First-principles data

zincblende MgS by PBEsol → cell volume (Z = 4) 180.3 Å³
NaSc(SeO3)2 (space group Pnma) by r2SCANh → cell volume 569.2 Å³, number of formula units Z 4
B33 HfPt (space group Cmcm) by HSE06 → cell volume 147.5 Å³, number of formula units Z 4
MgZn₂S₃ (space group I4̄m2, no. 119) by r2SCAN → cell volume 246.2 Å³, number of atoms in the cell 12
TaGeW₂Si₂ (space group Amm2, no. 38) by HSE06 → cell volume 179.7 Å³, number of atoms in the cell 12
SbGa₄PAs₄ (space group Cm, no. 8) by GFN1-xTB (tight binding) → cell volume 489.8 Å³, number of atoms in the cell 20, volume per atom 24.49 Å³
SrCa₃S₄ (space group P4/mmm, no. 123) by r2SCAN → cell volume 194.4 Å³, number of formula units Z 1
Mg₈Sn₂Se₅STe₄ (space group Pm, no. 6) by PBEsol → cell volume 467.0 Å³, number of formula units Z 1
SnSi3C2Ge2 (space group Pmm2) by r2SCAN → cell volume 132.7 Å³, number of atoms in the cell 8
TbOsB2 (space group Pnma) by r2SCAN → cell volume 200.2 Å³, number of formula units Z 4
BaMgBi₂ (space group P4/nmm, no. 129) by PBEsol → cell volume 267.1 Å³, number of atoms in the cell 8
CaIn (space group I4/mmm, no. 139) by PET-OMat-S (machine-learned potential) → cell volume 459.2 Å³, number of atoms in the cell 16